First-principles data

When monoclinic SmHfF7 (P21) is calculated with r2SCAN meta-GGA, the separation between the STH level and the top of the valence band is 4.42 eV, the E_ST (hole) is 2.04 eV and the hole hopping activation energy E_a is 0.015 eV.